Calculated properties

formula; symmetry; case; theory; mean fractional linewidth ⟨Γ/ω⟩ at room temperature from the r2SCAN+U phonon Boltzmann equation [%]; wave-like tunneling fraction of the lattice thermal conductivity at room temperature from the Boltzmann transport equation with r2SCAN+U [%]
Mg3 O4 V1; Pm-3m, #221; temperature: 300, grain: 20; Boltzmann equation in r2SCAN+U; 0.68; 1.31